Calculated properties

We ran r²SCAN on YPd6Cu5 (Cmmm) and found that its energy above hull is 56 meV/atom, its cohesive energy is 4.33 eV/atom, its states at Fermi level is 0.24 per eV per atom, its unenhanced Sommerfeld coefficient is 6.7 mJ/(mol K²) and its density is 10.05 g/cm³. When CoNi2 (C2/m, monoclinic) is calculated with r²SCAN, the energy above hull is 28 meV/atom, the cohesive energy is 4.67 eV/atom, the states at Fermi level is 0.98 per eV per atom, the unenhanced Sommerfeld coefficient is 6.93 mJ/(mol K²) and the density is 9.24 g/cm³. We ran r²SCAN on ZrNb3C4 (R-3m, rhombohedral) and found that its energy above hull is 9 meV/atom, its cohesive energy is 7.67 eV/atom, its states at Fermi level is 0.34 per eV per atom, its unenhanced Sommerfeld coefficient is 6.40 mJ/(mol K²) and its density is 7.44 g/cm³. We ran r²SCAN on Sc2Mn3Si4 (P21/c, monoclinic) and found that its energy above hull is 9 meV/atom, its cohesive energy is 4.63 eV/atom, its states at Fermi level is 0.46 per eV per atom, its unenhanced Sommerfeld coefficient is 9.81 mJ/(mol K²) and its density is 4.66 g/cm³. When Mg3PtAg2 (P4/mmm, tetragonal) is calculated with r²SCAN, the energy above hull is 18 meV/atom, the cohesive energy is 3.20 eV/atom, the states at Fermi level is 0.30 per eV per atom, the unenhanced Sommerfeld coefficient is 4.26 mJ/(mol K²), the density is 7.80 g/cm³ and the formation energy with spin-orbit coupling is -0.427 eV/atom. We ran r²SCAN on Cu4Au11Zn9 (Cmmm, orthorhombic) and found that its energy above hull is 30 meV/atom, its cohesive energy is 2.93 eV/atom, its states at Fermi level is 0.25 per eV per atom, its unenhanced Sommerfeld coefficient is 14.2 mJ/(mol K²), its density is 13.64 g/cm³ and its formation energy with spin-orbit coupling is -0.166 eV/atom. When Ni7Ir (Fm-3m, cubic) is calculated with r²SCAN, the energy above hull is 16 meV/atom, the cohesive energy is 4.95 eV/atom, the states at Fermi level is 1.27 per eV per atom, the unenhanced Sommerfeld coefficient is 23.84 mJ/(mol K²), the density is 11.22 g/cm³ and the formation energy with spin-orbit coupling is 0.005 eV/atom. When Ag5SiTe6 (C2/m, monoclinic) is calculated with r2SCAN+rVV10, the energy above hull is 52 meV/atom, the cohesive energy is 3.00 eV/atom, the states at Fermi level is 0.44 per eV per atom, the unenhanced Sommerfeld coefficient is 12.5 mJ/(mol K²), the density is 7.58 g/cm³ and the formation energy with spin-orbit coupling is -0.021 eV/atom. When Ba3Sr5Cu4Co4O24 (Cm, monoclinic) is calculated with r2SCAN+U, the energy above hull is 138 meV/atom, the states at Fermi level is 0.40 per eV per atom, the unenhanced Sommerfeld coefficient is 37.6 mJ/(mol K²) and the density is 6.08 g/cm³. We ran r²SCAN on SrPdAu (Imma, orthorhombic) and found that its energy above hull is 20 meV/atom, its cohesive energy is 3.81 eV/atom, its states at Fermi level is 0.24 per eV per atom, its unenhanced Sommerfeld coefficient is 1.68 mJ/(mol K²), its density is 10.13 g/cm³ and its formation energy with spin-orbit coupling is -0.716 eV/atom. We ran r²SCAN on MgVPt14 (P4/mmm, tetragonal) and found that its energy above hull is 28 meV/atom, its cohesive energy is 5.68 eV/atom, its states at Fermi level is 1.09 per eV per atom, its unenhanced Sommerfeld coefficient is 41.3 mJ/(mol K²), its density is 19.31 g/cm³ and its formation energy with spin-orbit coupling is -0.292 eV/atom. When Eu(OH)2I (P21/m) is calculated with r2SCAN+rVV10, the energy above hull is 0.0 meV/atom, the cohesive energy is 4.21 eV/atom, the states at Fermi level is 0.75 per eV per atom, the unenhanced Sommerfeld coefficient is 10.56 mJ/(mol K²), the density is 5.84 g/cm³ and the formation energy with spin-orbit coupling is -1.854 eV/atom. We ran r²SCAN on HfIrPdIn (F-43m, cubic) and found that its energy above hull is 81 meV/atom, its cohesive energy is 5.73 eV/atom, its states at Fermi level is 0.56 per eV per atom, its unenhanced Sommerfeld coefficient is 5.32 mJ/(mol K²), its density is 14.23 g/cm³ and its formation energy with spin-orbit coupling is -0.730 eV/atom. When SrLaNi2Sn4 (Amm2, orthorhombic) is calculated with r²SCAN, the energy above hull is 0.0 meV/atom, the cohesive energy is 4.12 eV/atom, the states at Fermi level is 0.44 per eV per atom, the unenhanced Sommerfeld coefficient is 8.24 mJ/(mol K²), the density is 7.10 g/cm³ and the formation energy with spin-orbit coupling is -0.610 eV/atom. We ran r2SCAN+rVV10 on Cs2PtAs (Amm2, orthorhombic) and found that its energy above hull is 0.0 meV/atom, its cohesive energy is 3.22 eV/atom, its states at Fermi level is 0.31 per eV per atom, its unenhanced Sommerfeld coefficient is 2.92 mJ/(mol K²), its density is 6.34 g/cm³ and its formation energy with spin-orbit coupling is -0.513 eV/atom. We ran r2SCAN+rVV10 on NbSiTe (P4/nmm, tetragonal) and found that its energy above hull is 28 meV/atom, its cohesive energy is 5.26 eV/atom, its states at Fermi level is 0.43 per eV per atom, its unenhanced Sommerfeld coefficient is 3.03 mJ/(mol K²), its density is 6.55 g/cm³ and its formation energy with spin-orbit coupling is -0.560 eV/atom. When AgAu14Sn (P4/mmm, tetragonal) is calculated with r²SCAN, the energy above hull is 21 meV/atom, the cohesive energy is 3.39 eV/atom, the states at Fermi level is 0.34 per eV per atom, the unenhanced Sommerfeld coefficient is 12.8 mJ/(mol K²), the density is 17.36 g/cm³ and the formation energy with spin-orbit coupling is -0.008 eV/atom. We ran r²SCAN on Pt3CrO8 (P63mc, hexagonal) and found that its energy above hull is 106 meV/atom, its cohesive energy is 4.51 eV/atom, its states at Fermi level is 0.14 per eV per atom, its unenhanced Sommerfeld coefficient is 4.0 mJ/(mol K²), its density is 9.20 g/cm³ and its formation energy with spin-orbit coupling is -0.933 eV/atom. When CaCo2B2 (I4/mmm) is calculated with r²SCAN, the energy above hull is 0.0 meV/atom, the cohesive energy is 5.13 eV/atom, the states at Fermi level is 0.16 per eV per atom, the unenhanced Sommerfeld coefficient is 1.85 mJ/(mol K²) and the density is 4.82 g/cm³. When SrCaZn (P4/mmm, tetragonal) is calculated with r²SCAN, the energy above hull is 31 meV/atom, the cohesive energy is 1.92 eV/atom, the states at Fermi level is 0.76 per eV per atom, the unenhanced Sommerfeld coefficient is 5.37 mJ/(mol K²) and the density is 3.17 g/cm³. We ran r2SCAN+rVV10 on Y5ZnBi2 (Pnma) and found that its energy above hull is 0.0 meV/atom, its cohesive energy is 4.27 eV/atom, its states at Fermi level is 0.42 per eV per atom, its unenhanced Sommerfeld coefficient is 8.00 mJ/(mol K²), its density is 6.84 g/cm³ and its formation energy with spin-orbit coupling is -0.685 eV/atom. We ran r2SCAN+rVV10 on In6IrSe2S (P1, triclinic) and found that its energy above hull is 126 meV/atom, its cohesive energy is 3.58 eV/atom, its states at Fermi level is 0.25 per eV per atom, its unenhanced Sommerfeld coefficient is 5.9 mJ/(mol K²), its density is 6.61 g/cm³ and its formation energy with spin-orbit coupling is -0.379 eV/atom. We ran r²SCAN on CoInAl4 (Pmma) and found that its energy above hull is 89 meV/atom, its cohesive energy is 3.75 eV/atom, its states at Fermi level is 0.33 per eV per atom, its unenhanced Sommerfeld coefficient is 4.62 mJ/(mol K²) and its density is 4.76 g/cm³. When Ti4Bi3 (I-43d, cubic) is calculated with r²SCAN, the energy above hull is 74 meV/atom, the cohesive energy is 3.84 eV/atom, the states at Fermi level is 0.53 per eV per atom, the unenhanced Sommerfeld coefficient is 8.75 mJ/(mol K²), the density is 8.84 g/cm³ and the formation energy with spin-orbit coupling is -0.150 eV/atom.